- V₂W₃C₅ (space group Amm2, #38): r2SCAN unit cell volume 199.1 Å³, number of atoms in the cell 20
- CaLa₂Bi₂HfO₄ (space group Amm2, #38): r2SCAN unit cell volume (20 atoms) 425.2 Å³
- ZnGaAlS₂O₂ (space group C2, #5): SevenNet-0 (machine-learned potential) cell volume 239.9 Å³, number of atoms in the cell 14, volume per atom 17.13 Å³
- delta′-NbN (space group P6₃/mmc, #194): optB88-vdW unit cell volume (4 atoms) 43.47 Å³
- wurtzite GaAs: r2SCAN volume of the conventional unit cell (Z = 2) 91.00 Å³
- Nb₃AsTe₃ (space group P6₃/m, #176): r2SCAN cell volume 341.6 Å³, number of formula units Z 2
- Sr₃Mg₂Au₃Sn (space group Amm2, #38): MACE-MPA-0 (machine-learned potential) cell volume V 485.7 Å³, number of atoms in the cell 18
- In₃AlP₂Bi₂ (space group R3m, #160): PBEsol cell volume (hexagonal axes) 713.9 Å³, number of formula units Z 3